DFT results

Formula; Symmetry; Functional; Remark; Result
Sc4NiAl; F-43m; r2SCAN; -; magnetic moment 0.7 μB per formula unit
Ba5Ni6O12; P1; r²SCAN+U; the magnetic order is undecided; total magnetic moment per formula unit 0.00 μB
TiRhCoGa; F-43m; EV93; not the ground state; magnetic moment 1.00 μB/formula unit
MgZrTi3S8; R-3m; r2SCAN; -; total magnetic moment per formula unit 0.00 μB
MnOs; Pm-3m; r2SCAN; the magnetic order is undecided; total spin moment 3.03 μB per formula unit
V2Pd8Au; C2/m; r2SCAN; -; magnetic moment per formula unit 0.00 μB
BaGe2S4; C2; r2SCAN; -; total magnetic moment 0.00 μB per formula unit
BiCuS2; Pnma; r²SCAN+rVV10; -; total spin moment 0.00 μB/formula unit
Fe2PtPd; Cmmm; PBEsol; -; magnetic moment per formula unit 6.45 μB
NaLiSe; Pnma; r2SCAN; -; M_tot 0.00 μB per formula unit
SrNb2O6; P-31m; r2SCAN; -; total spin moment per formula unit 0.00 μB
Co2Ni2BeSi3; Pn-3m; r2SCAN; -; magnetic moment 0.00 μB per formula unit
Cu2ZnIn2S5; Cm; r2SCAN; -; total magnetic moment per formula unit 0.00 μB
NaFe4As4; P4mm; r2SCAN; -; total magnetic moment per formula unit 0.00 μB
Sc3AlH; Pm-3m; r2SCAN; -; total magnetic moment 2.46 μB per formula unit
Li2HfNbIrPtGa2; R3m; r2SCAN; -; magnetic moment per formula unit 0.00 μB
YHf3S6; I4_1/amd; r²SCAN+rVV10; -; net magnetic moment 0.00 μB per formula unit
RhPtCu3; C2/m; r2SCAN; -; total magnetic moment per formula unit 0.24 μB
Gd3NTe3; Pnma; r²SCAN+rVV10; the magnetic order is undecided; net moment 7.0 μB/formula unit
C29H4; P-1; r²SCAN+rVV10; -; magnetic moment 0.00 μB/formula unit
Ba3VO5; I4/mcm; PBE; -; net magnetic moment 1.00 μB per formula unit
Y2HfO5; Cc; HSE06; -; net magnetic moment 0.00 μB/formula unit
Fe3O5; C2/c; r²SCAN+U; -; total spin moment 4.0 μB per formula unit
GeS2; R-3m; r²SCAN+rVV10; -; total spin moment 0.00 μB per formula unit
GdYPt2Pb2; R3m; WC; another spin order may be lower; magnetic moment 7.41 μB/formula unit
Co2PtNi2; I4/mmm; HSE03; doubtful: the run may have ended in a false, metastable or unconverged electronic or spin state; net magnetic moment 6.07 μB/formula unit
Pb7CuTi15NbO40; Cm; r²SCANh; -; magnetic moment 0.00 μB per formula unit
TlCuTiF7; P-1; r²SCAN+U; -; net magnetic moment 0.00 μB/formula unit
KPt2Ge2; I4/mmm; PBE; -; total magnetic moment 0.00 μB/formula unit
GdTi4Cu8; I4/mmm; PBE+U; -; total magnetic moment 0.00 μB/formula unit
Hf6Mn3NiIr2; Immm; r²SCAN+rVV10; another spin order may be lower; magnetic moment per formula unit 1.44 μB
ScInS3; R3m; optB86b-vdW; -; total magnetic moment per formula unit 0.00 μB